Calculated properties

PbFCl-type LaSF (001) on a cubic GaN (100) substrate by r2SCAN+rVV10 => separation work 2.05 J/m2, smallest cross-interface atomic separation 1.69 Å, interface dipole -2.34 eV
tetragonal Bi2O2Se (101) on a rhombohedral RbLuO2 (0001) substrate by r2SCAN+rVV10 => separation work 0.25 J/m2, smallest cross-interface atomic separation 3.18 Å
cubic GeTe (110) on a cubic BAs (110) substrate by r2SCAN+rVV10 => separation work 1.23 J/m2, smallest cross-interface atomic separation 2.14 Å, interface dipole -0.686 eV
tetragonal AgTaF6 (001) on a tetragonal Sr4As2O (001) substrate by r2SCAN+rVV10 => separation work 1.18 J/m2, smallest cross-interface atomic separation 2.40 Å, interface dipole 0.17 eV